Simulation summary

Al1 Fe2 Mn1 [#123] was studied in r²SCAN, where its field gradient Vzz (Al) equals -0.17 ×10²¹ V/m², its field gradient's asymmetry (Al) equals 0.00, its quadrupole coupling size (Al) equals 0.588 MHz and its highest NQR line (Al) equals 0.176 MHz.
Sn2Si3C3 [Pm] was studied in PET-MAD-S 1.6 (machine-learned potential), where its lowest optical phonon at the zone centre (negative if imaginary) equals 67.03 cm⁻¹.
Cu6 Ga1 In1 [#187] was studied in PET-MAD-S 1.6 (machine-learned potential), where its shear modulus (Hill average) equals 50.33 GPa, its Young's modulus (Hill average) equals 132.2 GPa, its elastic constant C11 equals 178.8 GPa, its elastic constant C12 equals 92.23 GPa, its elastic constant C13 equals 78.58 GPa and its elastic constant C33 equals 209.1 GPa.
SrLa2Ru [P-3m1] was studied in r²SCAN, where its site moments (Ru) equals 0.03 μB.
Within r2SCAN+rVV10, ZnC4N2H4I2 [#11] is found to have an electron mass (along b) of 1.8 m_e, an electron mass (at 10° from [101]) of 4.4 m_e and an electron mass (along [10−1]) of 15 m_e.
Au3 Ba2 Ga4 Sn1 [#115] was studied in r²SCAN, where its mean Bader charge (Ba) equals 1.28 e, its mean Bader charge (Au) equals -1.07 e, its mean Bader charge (Ga) equals 0.19 e and its mean Bader charge (Sn) equals -0.11 e.
The (100) surface of CaRuIrSi2 [I-4m2] (4.1 Å film) was studied in r²SCAN, where its density of states within about 0.2 eV of the Fermi level equals 0.630 states/eV per atom.
Within r²SCAN, a neutral La monovacancy (V_La) in La3 Nb1 O7 [#63] (8g position, fractional coordinates 0.23, 0.3, 0.25, La-rich chemical potential) is found to have a unrelaxed formation energy of 15.34 eV and a change of net moment of 1 μB.
A H-on-O substitution (H_O) in a-O-Ti (33.3 at.% Ti, balance O) was studied in HSE (remark: this method failed its lab check; a learned potential made the glass), where its standard deviation over sites of the transition level above valence band (+1/0) equals 0.22 eV.
Within r²SCAN, Cl1 F3 Sn2 [#198] is found to have a strongest infrared line of 314 cm-1, a strongest infrared line's intensity of 551 km/mol, a total infrared intensity of 2346 km/mol and a highest polar longitudinal frequency of 461 cm-1.
As1 Fe1 Se1 [#4] was studied in r²SCAN, where its mean Bader charge (Fe) equals 0.44 e, its mean Bader charge (As) equals -0.04 e and its mean Bader charge (Se) equals -0.40 e.
Al1 Cu1 Se4 Zn2 [#121] (at T = 600 K) was studied in r²SCAN, where its cubic forces at classical thermal displacements percent of harmonic equals 29, its four phonon percent of heat carrying phonons scattering equals 24 and its tunnelling percent of conductivity equals 5.